Calculations on HfZrSiGeO8 (space group I-4m2) with SevenNet-0 (machine-learned potential) yield a cell volume of 278.4 Å³ and a number of atoms in the cell of 24.
Calculations on MgCdHg2S4 (space group Pm) with HSE06 yield a volume of the conventional unit cell (8 atoms) of 200.0 Å³.
With r2SCAN+D3(BJ), we obtain for CaZn3Al (space group I4mm) a cell volume of 186.3 Å³ and a number of formula units Z of 2.
Calculations on Au3BiS4 (space group I-42m) with PET-OMAD-S (machine-learned potential) yield a unit-cell volume (16 atoms) of 379.2 Å³ and a volume per atom of 23.70 Å³.
Calculations on Cd2HgZnTe4 (space group Pmm2) with N12 yield a cell volume of 264.8 Å³ and a number of atoms in the cell of 8.
Calculations on orthorhombic perovskite MgGeO3 with SG4 yield a conventional cell volume (20 atoms) of 184.5 Å³.
Calculations on BaYCu2Pb2 (space group P-3m1) with r2SCAN yield a volume of the conventional unit cell of 158.3 Å³, a number of formula units Z of 1 and a volume per atom of 26.39 Å³.
With PBEsol, we obtain for Pb8S3SeTe4 (space group R-3m) a cell volume V (hexagonal axes, 48 atoms) of 1425 Å³.
With PBE, we obtain for Mo5P3S2 (space group P-6m2) a volume of the conventional unit cell of 145.7 Å³ and a number of atoms in the cell of 10.
With HSE06, we obtain for Sr2Y (space group R-3m) a conventional cell volume (hexagonal axes, 9 atoms) of 419.1 Å³.
With r2SCAN+rVV10, we obtain for Rb2NaLiYb4I12 (space group C2/m) a unit cell volume (80 atoms) of 3362 Å³ and a volume per atom of 42.03 Å³.
With PBEsol, we obtain for Ru3Pb2Se2 (space group R-3m) a cell volume V (hexagonal axes) of 399.7 Å³ and a number of atoms in the cell of 21.
Calculations on stishovite (SiO2) (space group P42/mnm) with rigid-ion Morse (force field) yield a cell volume V of 50.12 Å³ and a number of atoms in the cell of 6.
With r2SCAN, we obtain for In3GaTe4 (space group I-42m) a conventional cell volume of 514.7 Å³ and a number of atoms in the cell of 16.
Calculations on CuGeAsTe (space group Pca2_1) with HSE06 yield a cell volume V (16 atoms) of 391.4 Å³ and a volume per atom of 24.46 Å³.
With r2SCAN+rVV10, we obtain for Al(SCN)Cl2 (space group Pm) a volume of the conventional unit cell (Z = 1) of 121.0 Å³.
Calculations on LiBiTe2 (space group P-3m1) with rev-vdW-DF2 yield a unit cell volume (Z = 1) of 117.2 Å³.
Calculations on BaSr8Ca4 (space group I4/m) with r2SCAN yield a volume of the unit cell (Z = 2) of 1368 Å³.
With r2SCAN, we obtain for La2Mn2O3Se2 (space group I4/mmm) a cell volume (Z = 2) of 323.5 Å³.
With r2SCAN+U, we obtain for Sr2Ca2Mn3FeO12 (space group Pm) a cell volume V of 432.8 Å³ and a number of formula units Z of 2.
With r2SCAN, we obtain for AgCuZnGeTe4 (space group I-4) a cell volume V of 461.7 Å³ and a number of formula units Z of 2.
Calculations on C (space group R-3) with SevenNet-l3i5 (machine-learned potential) yield a unit-cell volume (hexagonal axes) of 136.7 Å³ and a number of atoms in the cell of 24.
Calculations on Ta4TiC5 (space group Immm) with PBEsol yield a volume of the unit cell (20 atoms) of 215.7 Å³.
Calculations on RhO2 (space group P42/mnm) with MACE-MPA-0 (machine-learned potential) yield a unit cell volume (6 atoms) of 65.55 Å³.
Calculations on WPd4 (space group I4/mmm) with MACE-MPA-0 (machine-learned potential) yield a unit-cell volume (10 atoms) of 154.4 Å³ and a volume per atom of 15.44 Å³.
Calculations on Li3UF6 (space group Cmcm) with r2SCAN+U yield a conventional cell volume of 422.8 Å³, a number of formula units Z of 4 and a volume per atom of 10.57 Å³.
With r2SCAN+U+rVV10, we obtain for CsMnF4 (space group P-62m) a unit cell volume (18 atoms) of 304.4 Å³ and a volume per atom of 16.91 Å³.
With r2SCANh, we obtain for Ba7TiTa16O48 (space group P-31m) a volume of the conventional unit cell of 1092 Å³, a number of formula units Z of 1 and a volume per atom of 15.17 Å³.
Calculations on Ba2P (space group Fm-3m) with r2SCAN-L yield a unit cell volume (12 atoms) of 448.0 Å³.
With r2SCAN, we obtain for Au6Zn2Al (space group C2/m) a unit-cell volume (Z = 2) of 295.7 Å³.
Calculations on InGa3N4 (space group P6_3mc) with PBEsol yield a volume of the unit cell of 196.9 Å³, a number of formula units Z of 2 and a volume per atom of 12.31 Å³.
Calculations on Ag2Cu3AuSn2 (space group Pm) with PBE yield a volume of the unit cell of 136.3 Å³ and a number of formula units Z of 1.